Calculated properties

Q: What does r²SCAN give for CsGdO$_{2}$ (P6$_{3}$/mmc)?
A: The spacing between the uppermost valence band and the next one of like spin is 0.00 eV.

Q: What does r2SCAN+U give for SrFe2O(BO3)2 (R32)?
A: The spacing between the uppermost valence band and the next one of like spin is 0.00 eV.

Q: What does r2SCAN+U give for La2AlCrO6 (C2/m)?
A: The spacing between the uppermost valence band and the next one of like spin is 0.19 eV.

Task: estimate the r2SCAN+U result for CsGdNiO3 (Cmcm).
Answer: spacing between the uppermost valence band and the next one of like spin 0.00 eV